DFT results

HSE06+BSE predicts that rhombohedral SrMg₂P₂O₈ (R-3) has a lowest direct exciton binding energy of 0.934 eV and a refractive index at λ = 589 nm from the Bethe–Salpeter equation of 1.692.